First-principles data

[r2SCAN] HfTa2Se6 (space group C2/m): volume of the unit cell (Z = 2) = 434.9 Å³
[PET-OMAD-S (machine-learned potential)] orthorhombic W3TaTi2 (space group Cmmm): volume of the unit cell (Z = 2) = 190.5 Å³
[PBEsol] hexagonal SnNiMn (space group P63/mmc): unit cell volume (6 atoms) = 86.04 Å³
[r2SCAN+rVV10] orthorhombic AgLiF4 (space group Cmc21): unit cell volume = 284.9 Å³, number of formula units Z = 4, volume per atom = 11.87 Å³